Calculated properties

When triclinic AlPS2TeSe (P1, No. 1) is calculated with AFQMC, the cohesive energy is 3.485 eV per atom.
When Sr3Ca (Imm2) is calculated with r²SCAN, the cohesive energy is 1.87 eV per atom and the D_calc is 2.37 g/cm3.
We ran r²SCAN on triclinic Ag2CdF6 (P-1, No. 2) and found that its cohesive energy is 3.01 eV per atom and its D_calc is 6.04 g/cm3.
When InGaPAs (Pmm2) is calculated with AFQMC, the cohesive energy is 3.363 eV per atom.
We ran AFQMC on GeSi5C6 (Pmm2) and found that its cohesive energy is 6.317 eV per atom.
When tetragonal Sr3Au (P4/mmm, No. 123) is calculated with r²SCAN, the cohesive energy is 2.59 eV per atom, the D_calc is 4.73 g/cm3 and the formation energy with SOC is -0.393 eV per atom.